[r²SCAN] Zr5Rb2Se6S2 (space group P-3m1, trigonal): heat of formation = -1.57 eV/atom